First-principles data

WS2/GaSe heterobilayer; r2SCAN+rVV10 with HSE06 band edges (remark: this method failed a lab check: barrier for holes); VBM of GaSe relative to WS2: -0.504 eV
Bi2Te2S/SnS2 heterobilayer; r2SCAN+rVV10 with HSE06 band edges (remark: this method failed a lab check: barrier for holes); VBM of SnS2 relative to Bi2Te2S: -1.647 eV